Simulation summary

Compound, Space group, Theory, Result
CuPt-ordered Ga2PAs, -, r²SCAN, unit cell volume (hexagonal axes) 257.4 Å³; number of formula units Z 3
C4H7N2O3PZn, P212121, r²SCAN+rVV10, unit cell volume (Z = 4) 705.6 Å³; volume per atom 9.800 Å³
La(CN2)Cl, P21/m, r²SCAN, unit cell volume 160.8 Å³; number of atoms in the cell 10
TaZrCN, P3m1, SevenNet-l3i5 (machine-learned potential), unit cell volume 49.06 Å³; number of formula units Z 1
Fe3As, P63/mmc, MACE-MPA-0 (machine-learned potential), unit cell volume 93.77 Å³; number of formula units Z 2; volume per atom 11.72 Å³
RbEu(NH2)3, C2/c, r²SCAN, unit cell volume (44 atoms) 562.8 Å³
La3ZnAl3Si2, P-62m, SevenNet-l3i5 (machine-learned potential), unit cell volume (Z = 1) 201.9 Å³
HfTi2Mo, Immm, MACE-MPA-0 (machine-learned potential), unit cell volume 143.6 Å³; number of atoms in the cell 8